formula  symmetry  method  calculated onset above band gap [eV]  onset of direct absorption at 10 per μm [eV]  direct absorption at 589 nm [per μm]  efficiency of an ideal solar cell 0.5 μm thick by direct absorption [%]
KCo2PdBr8  P-1  r²SCAN+U+rVV10 shifted to the HSE06 gap  0.15  1.71  17  27.3